DFT results

Compound	Space group	Theory	Conventional cell volume (Z = 1) [Å³]
Co(C₂H₈N₂)(C₂O₄)	P1̄, No. 2	r2SCAN+rVV10	159.0